Co1 Ge1 Ni1 Zn1 (No. 216), neutral zinc monovacancy, 32-atom cell | r²SCAN | DOS within ~0.4 eV of EF: 0.345 states/eV per atom | spin polarisation of the electronic states near the Fermi level: 6.55 % | largest atomic spin magnetic moment: 1.210 Bohr magnetons
Au1 H3 K1 (No. 139), copper atom occupying a gold lattice site (4-fold site), 1 in 8 | GGA-PBEsol | unit cell dimension a: 5.620 Å | unit-cell parameter c: 8.278 Å | average nearest-neighbor distance at the 4-coordinate dopant site: 1.558 Å | lattice volume change on a per-atom basis: -1.736 %
Al2 Ca1 S2 Se2 (No. 66), (011) surface plane, outermost layer SeS, subsurface Al, from the bulk band edges | HSE | surface electron affinity: 2.79 eV
Ba1 La1 N7 Si4 (No. 186), at 600 K | r²SCAN | lattice contribution to the thermal conductivity: 2.1 W/(m·K) | isotope-pure lattice thermal conductivity (LTC): 2.1 W/(m·K) | lattice thermal conductivity including grain-boundary scattering (100 nm grains): 1.8 W/(m·K) | phonon thermal diffusivity: 0.73 mm²/s | heat capacity at constant volume (Cv): 2.81 MJ/(m³ K) | heat-capacity-weighted anharmonic linewidth-to-frequency ratio in percent: 4.1
B14 Ca1 Co1 (No. 74) | r²SCAN | average Bader volume of Ca: 11.4 Å³ | average Bader volume of Co: 8.8 Å³ | average Bader volume of B: 7.6 Å³
Y4CTe2S (P2/m) | r²SCAN | density of states at the Fermi energy including spin-orbit interaction: 0.33 per eV per atom
La1 S1 Se1 (No. 14), sulfur monovacancy | a hydrogen-like model (on r2SCAN's band mass) (remark: a hydrogen-like estimate) | depth of the deepest S vacancy level from the nearest band edge (HSE06): 0.03 eV | EC − ED (HSE06): 0.01 eV
amorphous Si-Y-O (cation ratio Si:Y = 64:36) | r²SCAN (remark: a learned potential made the glass) | ΔE_form: -3.218 eV per atom
Ag1 Al1 Cu1 (No. 11), (010) surface plane, 11.0 Å film | vdW-DF-C09 (remark: doubtful) | work function Φ: 4.60 eV
CuZrTiO5 (P212121) | r²SCAN | net spin moment: 0.00 Bohr magnetons per atom
amorphous Si0.353B0.176N0.471:H (15 at.% H, ρ = 2.541 g/cm³) | r2SCAN+rVV10 (remark: a learned potential made the glass; this method failed its lab check; its conductivities tend to be low) | AF thermal conductivity at 100 K: 0.410 W/(m·K) | AF thermal conductivity at 150 K: 0.640 W/(m·K) | AF thermal conductivity at 200 K: 0.816 W/(m·K) | AF thermal conductivity at 250 K: 0.948 W/(m·K) | AF thermal conductivity at 400 K: 1.19 W/(m·K) | AF thermal conductivity at 500 K: 1.27 W/(m·K)
Mg1 Mn4 Nb4 O24 Ta4 (No. 1) | r2SCAN+U | elastic shear modulus: 61.4 GPa | elastic modulus (E): 161 GPa | Poisson coefficient: 0.31 | mass per unit volume: 6.52 g/cm3 | hydrostatic bulk modulus: 138 GPa | AU: 0.36
Hf1 Pt6 Zn1 (No. 123) | r²SCAN | Hf 5d contribution to N(EF) in states per eV per Hf atom: 0.15 | Pt 5d contribution to N(EF) in states per eV per Pt atom: 0.78 | Zn 3d contribution to N(EF) in states per eV per Zn atom: 0.007
As4 Ga2 In5 P3 (No. 8), neutral indium monovacancy (site 2 of 5), 42-atom cell | r²SCAN | average nearest-neighbor outward relaxation at the defect site: -0.324 Å | maximum change in position of a host atom: 0.381 Å
ordered Ba0.5Ca0.5Au5 (No. 47) | r²SCAN | cell volume per atom: 21.4 Å3/atom
Ni4 O5 Zn1 (No. 12), (010) surface plane, outermost layer Ni4 O5 Zn1, subsurface Ni4 O5 Zn1 | r2SCAN+U | occupied surface-state energy relative to the VBM: 0.47 eV | surface LUMO depth below the bulk conduction band minimum: 1.00 eV | mean in-plane tensile surface stress: 2.3 N/m